Calculated properties

C2/m MnPS3(001) on I4/mcm KN3(100)
functional: r²SCAN+rVV10 with HSE06 band edges
ΔE_v (MnPS3 relative to KN3): -0.540 eV
ΔE_c (MnPS3 relative to KN3): -3.07 eV

tetragonal BaHfN2(001) on cotunnite-type BaH2(001)
functional: r²SCAN+rVV10 with HSE06 band edges
ΔE_v (BaHfN2 relative to BaH2): 1.62 eV

cubic GaN(110) on B3 BeTe(110)
functional: r²SCAN+rVV10 with HSE06 band edges
ΔE_v (GaN relative to BeTe): -2.48 eV
ΔE_c (GaN relative to BeTe): -1.86 eV

I-42d AgInTe2(110) on P-4m2 CdZnTe2(100) [zincblende (110)]
functional: r²SCAN+rVV10 with dielectric-dependent hybrid r²SCAN band edges
remark: not checked against measurements
ΔE_v (AgInTe2 relative to CdZnTe2): 0.28 eV
ΔE_c (AgInTe2 relative to CdZnTe2): -0.61 eV

trirutile ZnSb2O6(100) on trirutile MgSb2O6(100)
functional: r²SCAN+rVV10 with HSE06 band edges
ΔE_v (ZnSb2O6 relative to MgSb2O6): 0.03 eV
ΔE_c (ZnSb2O6 relative to MgSb2O6): -0.43 eV

orthorhombic Ca2SiO4(100) on rhombohedral GeTe(11-20)
functional: r²SCAN+rVV10 with HSE06 band edges
ΔE_v (Ca2SiO4 relative to GeTe): -3.33 eV
ΔE_c (Ca2SiO4 relative to GeTe): 1.90 eV

cubic AlAs(110) on trigonal MgO2H2(0001)
functional: r²SCAN+rVV10 with HSE06 band edges
ΔE_v (AlAs relative to MgO2H2): -0.0514 eV
ΔE_c (AlAs relative to MgO2H2): -4.61 eV

cubic Cu3NbSe4(110) on tetragonal AlGaAs2(112) [zincblende (110)]
functional: r²SCAN+rVV10 with HSE06 band edges
ΔE_v (Cu3NbSe4 relative to AlGaAs2): -0.37 eV
ΔE_c (Cu3NbSe4 relative to AlGaAs2): 0.03 eV

orthorhombic ScAlN2(010) [wurtzite (10-10)] on t-ZrO2(001)
functional: r²SCAN+rVV10 with HSE06 band edges
ΔE_v (ScAlN2 relative to ZrO2): 2.39 eV
ΔE_c (ScAlN2 relative to ZrO2): 0.90 eV

chalcopyrite-type ZnSnSb2(110) on zinc-blende AgI(110)
functional: r²SCAN+rVV10
remark: not checked against measurements
ΔE_v (ZnSnSb2 relative to AgI): 0.88 eV
ΔE_c (ZnSnSb2 relative to AgI): -0.62 eV

cubic PbTe(110) on tetragonal ZnGeAs2(110)
functional: r²SCAN+rVV10 with HSE06 band edges
ΔE_v (PbTe relative to ZnGeAs2): -0.0632 eV
ΔE_c (PbTe relative to ZnGeAs2): -0.699 eV

cubic GaP(110) on tetragonal Si3Ge(112) [diamond structure (110)], coincidence cell 3
functional: r²SCAN+rVV10
remark: this method missed its lab check
ΔE_v (GaP relative to Si3Ge): -0.62 eV
ΔE_c (GaP relative to Si3Ge): 0.70 eV

Fm-3m LiH(100) on Im-3 IrP3(100)
functional: r²SCAN+rVV10 with HSE06 band edges
ΔE_v (LiH relative to IrP3): -0.977 eV
ΔE_c (LiH relative to IrP3): 2.29 eV

columbite-type MgNb2O6(100) on orthorhombic CdP2(100)
functional: r²SCAN+rVV10 with HSE06 band edges
ΔE_v (MgNb2O6 relative to CdP2): -3.33 eV
ΔE_c (MgNb2O6 relative to CdP2): -0.268 eV

SiC(110) [F-43m] on pyrochlore Lu2Sn2O7(110)
functional: r²SCAN+rVV10 with HSE06 band edges
ΔE_v (SiC relative to Lu2Sn2O7): 2.25 eV
ΔE_c (SiC relative to Lu2Sn2O7): 0.02 eV

cubic BaF2(111) on orthorhombic Ag3PS4(010)
functional: r²SCAN+rVV10 with HSE06 band edges
ΔE_v (BaF2 relative to Ag3PS4): -3.30 eV
ΔE_c (BaF2 relative to Ag3PS4): 3.24 eV

trigonal SnSe2(0001) on cubic AlAs(111)A
functional: r²SCAN+rVV10 with HSE06 band edges
ΔE_v (SnSe2 relative to AlAs): -0.10 eV
ΔE_c (SnSe2 relative to AlAs): -0.81 eV

tetragonal ZnGeAs2(110) on tetragonal AlInP2(112) [zincblende (110)], coincidence cell 2
functional: r²SCAN+rVV10 with HSE06 band edges
remark: not checked against measurements
ΔE_v (ZnGeAs2 relative to AlInP2): 0.82 eV
ΔE_c (ZnGeAs2 relative to AlInP2): -0.35 eV

tetragonal ZnSnAs2(101) on hexagonal MoSe2(0001)
functional: r²SCAN+rVV10 with HSE06 band edges
ΔE_v (ZnSnAs2 relative to MoSe2): 0.34 eV
ΔE_c (ZnSnAs2 relative to MoSe2): -0.42 eV

F-43m InSb(110) on P-4m2 AlInAs2(112) [zincblende (110)]
functional: r²SCAN+rVV10 with HSE06 band edges
ΔE_v (InSb relative to AlInAs2): 0.42 eV
ΔE_c (InSb relative to AlInAs2): -0.89 eV

cubic Si(110) on columbite-type MgNb2O6(100)
functional: r²SCAN+rVV10 with HSE06 band edges
ΔE_v (Si relative to MgNb2O6): 3.27 eV
ΔE_c (Si relative to MgNb2O6): -0.79 eV

I41/a SrMoO4(001) on Pna21 ZnGeN2(010)
functional: r²SCAN+rVV10 with HSE06 band edges
ΔE_v (SrMoO4 relative to ZnGeN2): -1.78 eV
ΔE_c (SrMoO4 relative to ZnGeN2): 0.140 eV

tetragonal PdSe(100) on CaFe2O4-type SrY2O4(100)
functional: r²SCAN+rVV10 with HSE06 band edges
ΔE_v (PdSe relative to SrY2O4): 1.21 eV
ΔE_c (PdSe relative to SrY2O4): -3.19 eV

cubic AlAs(110) on ferroelectric orthorhombic HfO2(110)
functional: r²SCAN+rVV10 with HSE06 band edges
ΔE_v (AlAs relative to HfO2): 3.28 eV
ΔE_c (AlAs relative to HfO2): -0.78 eV